First-principles data

Within SevenNet-l3i5 (machine-learned potential), Co2 Mn1 P2 W1 (Pmn21, #31) is found to have a unit cell volume of 141.2 Å³ and a number of formula units Z of 2.
Within r2SCAN+rVV10, Al1 Cs1 Pb2 Te4 (I-42m, #121) is found to have a unit cell volume (16 atoms) of 562.9 Å³.
Within CHGNet 0.3.0 (machine-learned potential), Ag1 Se1 (F-43m, #216) is found to have a unit cell volume of 217.4 Å³ and a number of formula units Z of 4.
Within PET-OMat-S (machine-learned potential), Ag1 C1 Ca2 Ir1 (P4/mmm, #123) is found to have a unit cell volume (Z = 1) of 102.8 Å³.
Y6CuAl2 (P42/mnm) was studied in DFT-r2SCAN, where its unit cell volume (18 atoms) equals 473.2 Å³ and its volume per atom equals 26.29 Å³.
Within DFT-r2SCAN, Ca1 Ir1 O6 Te1 (P-31c, #163) is found to have a unit cell volume (Z = 2) of 235.8 Å³.
SnSi13 (R3) was studied in DFT-PBEsol, where its unit cell volume (hexagonal axes, Z = 3) equals 876.3 Å³ and its volume per atom equals 20.86 Å³.
D022 NbPd3 was studied in DFT-r2SCAN, where its unit cell volume (Z = 2) equals 122.4 Å³.
Within DFT-r2SCAN, Sc4RhCu3 (Im-3m) is found to have a unit cell volume of 269.6 Å³ and a number of formula units Z of 2.
As2 Ba1 Co1 Ni1 (I-4m2, #119) was studied in MACE-MPA-0 (machine-learned potential), where its unit cell volume equals 202.1 Å³ and its number of atoms in the cell equals 10.
Ag1 In1 Te2 (R-3m, #166) was studied in SevenNet-l3i5 (machine-learned potential), where its unit cell volume (hexagonal axes) equals 333.3 Å³ and its number of formula units Z equals 3.
As1 O1 Y2 (Pmmn, #59) was studied in DFT-r2SCAN, where its unit cell volume (8 atoms) equals 167.8 Å³.